{"compound": "CrSe2", "space_group": "P63/mmc", "method": "r2SCAN+rVV10", "electron DOS effective mass [m₀]": 3.0, "effective density of states for electrons at T = 300 K [per cm³]": 1.3e+20, "CB1–CB2 separation within the CBM spin channel [eV]": 0.00, "hole effective mass mp* [m₀]": 1.1, "density of states effective mass of holes [m₀]": 2.8, "NV (300 K) [per cm³]": 1.2e+20}